Simulation summary

Eu/In$_{2}$AsP(110) Schottky junction
functional: r²SCAN
areal energy density of the interface: -3.33 J/m2

tetragonal Ba$_{3}$Zn$_{2}$In [P4/mmm, tetragonal]
functional: r²SCAN
rigidity modulus: 15.5 GPa
elastic modulus (E): 38.1 GPa
Poisson ratio: 0.23
mass density: 5.12 g/cm^3
hydrostatic bulk modulus: 23.3 GPa
A^U: 0.38

tetragonal Ba$_{4}$Bi$_{2}$Se [I4/mmm, tetragonal]
functional: HSE
ΔE$_{f}$: -1.30 eV/atom

alpha-quartz SiO$_{2}$ [P3$_{2}$21, trigonal], substitutional germanium impurity at the silicon site paired with a substitutional tin impurity at the silicon site
functional: r²SCAN
(0/-) charge transition level above the VBM: 5.07 eV

trigonal ZrPdTe$_{4}$ [P$\bar{3}$m1, trigonal]
functional: PET-OMat-S (machine-learned potential)
lowest zone-centre optic mode frequency (negative when imaginary): 19.01 cm⁻¹

rhombohedral Ba$_{4}$N$_{2}$HI [R$\bar{3}$m, rhombohedral], +2.25% uniaxial strain along [0001], other dimensions held
functional: GGA-PBEsol
elastic strain energy: 2.609 meV atom⁻¹
σ (uniaxial, tension positive): 1.381 GPa

trigonal RbNiCoCl$_{6}$ [P312, trigonal]
functional: r²SCAN+U+rVV10 shifted to the HSE06 gap
direct optical absorption onset E$_{onset}$ at 1 μm⁻¹: 3.33 eV
calculated energy difference ΔE (absorption onset minus band gap): 0.08 eV
direct optical absorption onset E$_{onset}$ at 10 μm⁻¹: 3.57 eV
direct-transition absorption coefficient α(589 nm): 0.00 per μm
ideal solar conversion efficiency of a 0.5 micron thick PV cell without phonon-assisted absorption: 2.0 %

trigonal HfPdGe [P31m, trigonal], substitutional antimony impurity at the germanium site (next to 6 Hf and 3 Pd), 1 in 9
functional: WC
density of electronic states g(E) within roughly 0.4 eV on either side of the Fermi level: 0.358 states/eV per atom

tetragonal Cs$_{2}$CaH$_{4}$ [I4/mmm, tetragonal]
functional: r²SCAN
static k value: 7.8

orthorhombic Cr$_{2}$CoNi$_{6}$ [Fmmm, orthorhombic]
functional: r²SCAN
nearest-neighbour spacing d(Ni–Ni): 2.46 Å
nearest-neighbour spacing d(Cr–Cr): 2.48 Å
minimum cobalt–nickel bond distance d$_{min}$: 2.49 Å

hexagonal Zr$_{5}$C$_{4}$Sb [P6$_{3}$/mmc, hexagonal], (0001) face
functional: r²SCAN
surface energy per unit area: 1.06 J/m2

Y2HfRh5Ga2 [P4/mbm]
functional: r²SCAN
V$_{zz}$(Y): -3.95 ×10²¹ V/m²
η of the EFG at Y: 0.81
V$_{zz}$(Hf): -3.29 ×10²¹ V/m²
η of the EFG at Hf: 0.00
Hf NQCC (absolute value): 268 MHz
highest NQR transition frequency for Hf: 57.5 MHz